DFT results

At the HSE level, Mn2FeGa (#123) (remark: doubtful: it relaxed to a cell whose proportions differ from the given one's by over 8%) shows a unit cell volume of 60.51 Å³, a number of formula units Z of 1 and a volume per atom of 15.13 Å³.
According to r²SCAN, K2Mo3Se3 (#187) has a unit cell volume of 393.0 Å³, a number of atoms in the cell of 16 and a volume per atom of 24.56 Å³.
At the Hartree-Fock level, Ga3AlAs2Sb2 (R3m) shows a unit cell volume (hexagonal axes) of 646.8 Å³ and a number of formula units Z of 3.
At the MACE-MPA-0+D3(BJ) (machine-learned potential) level, GeSi3O8 (#5) shows a unit cell volume of 342.1 Å³, a number of atoms in the cell of 24 and a volume per atom of 14.25 Å³.